Calculated properties

1. triclinic magnesium nickel cobalt oxide MgNi₄CoO₈ [P1̄]: r2SCAN+U μ0M 0.083 T
2. Na4NiMn3S8 [R-3m]: r²SCAN μ0M 0.37 T, P(EF) 99 %
3. hexagonal Ti-Ir-Pd-In compound Ti₃IrPdIn₃ [P6̄]: r²SCAN μ0M 0.007 T, P(EF) -9 %
4. triclinic sodium cerium bromide Na₂Ce₃Br₈ [P1]: r2SCAN+U μ0M 0.16 T
5. tetragonal Ta-V-Pt compound Ta₅VPt₂ [P4̄m2]: r²SCAN μ0M 0.089 T, P(EF) 18 %
6. monoclinic MnTi₂Se₂S₂ [C2/m]: r²SCAN μ0M 0.26 T, P(EF) -98 %
7. monoclinic rubidium cerium actinium oxide Rb₃CeAc₂O₆ [C2/m]: r2SCAN+U μ0M 0.047 T
8. tetragonal cobalt iron silicide Co₂FeSi [P4/mmm]: r²SCAN μ0M 1.55 T, P(EF) 25 %; vs measured: Co2FeSi (L21, Fm-3m): saturation magnetisation 1.508 T
9. monoclinic rubidium calcium neptunium oxide Rb₂Ca₂NpO₆ [C2/m]: r²SCAN μ0M 0.058 T
10. orthorhombic Ag₃Cl₃F [Cmcm]: r2SCAN+rVV10 μ0M 0.028 T, P(EF) -22 %
11. tetragonal Fe-Al compound Fe₂Al [I4/mmm]: r²SCAN μ0M 1.54 T, P(EF) -20 %
12. Cs2NaFe(CN)6 [P21/c]: r²SCAN μ0M 0.037 T
13. monoclinic Co-Ni-Rh compound Co₄Ni₂Rh₃ [C2/m]: r²SCAN μ0M 1.28 T, P(EF) -55 %
14. cubic strontium arsenide Sr₄As [Pm3̄m]: r2SCAN+rVV10 μ0M 0.057 T, P(EF) -67 %
15. triclinic sodium copper manganese chloride Na₂CuMnCl₆ [P1]: r2SCAN+U μ0M 0.19 T
16. trigonal yttrium scandium ruthenium oxide YScRuO₆ [P3̄1c]: r²SCAN μ0M 0.21 T, P(EF) 100 %